r2SCAN run on Ir2Sb2Sr [No. 12] finished: ε″ (interband, 3 eV) = 11, ε″ (interband, 5 eV) = 7.0
r2SCAN run on NiPtTa [No. 40] finished: ε″ (interband, 0.5 eV) = 6.9, ε″ (interband, 0.75 eV) = 12, ε″ (interband, 1 eV) = 14, ε″ (interband, 1.25 eV) = 12, ε″ (interband, 1.5 eV) = 17, ε″ (interband, 2 eV) = 21
r2SCAN run on AlRu2Si [No. 123] finished: ε″ (interband, 0.5 eV) = 13, ε″ (interband, 0.75 eV) = 3.9, ε″ (interband, 1 eV) = 2.1, ε″ (interband, 1.25 eV) = 1.5, ε″ (interband, 1.5 eV) = 1.3, ε″ (interband, 2 eV) = 4.0
r2SCAN run on As4BaNi2Sr [No. 38] finished: ε″ (interband, 3 eV) = 8.6, ε″ (interband, 5 eV) = 7.4
r2SCAN run on Al5BaSr2 [No. 194] finished: ε″ (interband, 0.5 eV) = 38, ε″ (interband, 0.75 eV) = 45, ε″ (interband, 1 eV) = 41, ε″ (interband, 1.25 eV) = 22, ε″ (interband, 1.5 eV) = 17, ε″ (interband, 2 eV) = 20
r2SCAN run on Ca3Mg4Sc [No. 123] finished: ε″ (interband, 3 eV) = 7.2, ε″ (interband, 5 eV) = 3.0
r2SCAN run on Sc3InO [Imma] finished: ε″ (interband, 0.5 eV) = 45, ε″ (interband, 0.75 eV) = 33, ε″ (interband, 1 eV) = 26, ε″ (interband, 1.25 eV) = 22, ε″ (interband, 1.5 eV) = 20, ε″ (interband, 2 eV) = 15
r2SCAN run on AgAu4Ba2Ga3 [No. 115] finished: ε″ (interband, 3 eV) = 5.3, ε″ (interband, 5 eV) = 5.9
r2SCAN run on NbPd2Ti [No. 123] finished: ε″ (interband, 0.5 eV) = 67, ε″ (interband, 0.75 eV) = 52, ε″ (interband, 1 eV) = 47, ε″ (interband, 1.25 eV) = 45, ε″ (interband, 1.5 eV) = 31, ε″ (interband, 2 eV) = 16
r2SCAN run on CeCu2Ge2La [No. 164] finished: ε″ (interband, 0.5 eV) = 8.4, ε″ (interband, 0.75 eV) = 12, ε″ (interband, 1 eV) = 31, ε″ (interband, 1.25 eV) = 32, ε″ (interband, 1.5 eV) = 23, ε″ (interband, 2 eV) = 15
r2SCAN run on OsV [No. 221] finished: ε″ (interband, 3 eV) = 31, ε″ (interband, 5 eV) = 12
r2SCAN run on La3Ir3Zn2 [Cmcm] finished: ε″ (interband, 3 eV) = 15, ε″ (interband, 5 eV) = 6.9
r2SCAN run on BaNi5Sb3 [No. 63] finished: ε″ (interband, 3 eV) = 6.5, ε″ (interband, 5 eV) = 7.5
r2SCAN run on Au5BaCa4 [No. 123] finished: ε″ (interband, 3 eV) = 6.7, ε″ (interband, 5 eV) = 5.7
r2SCAN run on LaZnSn [P63/mmc] finished: ε″ (interband, 3 eV) = 16, ε″ (interband, 5 eV) = 9.8
r2SCAN run on Ca2In2Mg3 [No. 12] finished: ε″ (interband, 3 eV) = 7.7, ε″ (interband, 5 eV) = 3.3
r2SCAN run on CoFeGaGe [No. 216] finished: ε″ (interband, 3 eV) = 11, ε″ (interband, 5 eV) = 11
r2SCAN run on Fe2NbNi [No. 123] finished: ε″ (interband, 0.5 eV) = 35, ε″ (interband, 0.75 eV) = 32, ε″ (interband, 1 eV) = 29, ε″ (interband, 1.25 eV) = 25, ε″ (interband, 1.5 eV) = 33, ε″ (interband, 2 eV) = 41
r2SCAN run on CrNbRuV [No. 99] finished: ε″ (interband, 0.5 eV) = 77, ε″ (interband, 0.75 eV) = 76, ε″ (interband, 1 eV) = 48, ε″ (interband, 1.25 eV) = 35, ε″ (interband, 1.5 eV) = 35, ε″ (interband, 2 eV) = 39
r2SCAN run on Ge3Ni4RhY2 [No. 115] finished: ε″ (interband, 0.5 eV) = 74, ε″ (interband, 0.75 eV) = 38, ε″ (interband, 1 eV) = 33, ε″ (interband, 1.25 eV) = 23, ε″ (interband, 1.5 eV) = 20, ε″ (interband, 2 eV) = 17
r2SCAN run on CaN4NiTa2 [No. 63] finished: ε″ (interband, 3 eV) = 12, ε″ (interband, 5 eV) = 4.8
r2SCAN+rVV10 run on CoSe2Te [No. 11] finished: ε″ (interband, 0.5 eV) = 31, ε″ (interband, 0.75 eV) = 20, ε″ (interband, 1 eV) = 21, ε″ (interband, 1.25 eV) = 19, ε″ (interband, 1.5 eV) = 16, ε″ (interband, 2 eV) = 19
r2SCAN run on Ca2Pd3PtSb4 [No. 115] finished: ε″ (interband, 0.5 eV) = 89, ε″ (interband, 0.75 eV) = 50, ε″ (interband, 1 eV) = 30, ε″ (interband, 1.25 eV) = 24, ε″ (interband, 1.5 eV) = 15, ε″ (interband, 2 eV) = 7.3
r2SCAN run on HfNbSi [P4/nmm] finished: ε″ (interband, 0.5 eV) = 38, ε″ (interband, 0.75 eV) = 39, ε″ (interband, 1 eV) = 34, ε″ (interband, 1.25 eV) = 33, ε″ (interband, 1.5 eV) = 27, ε″ (interband, 2 eV) = 20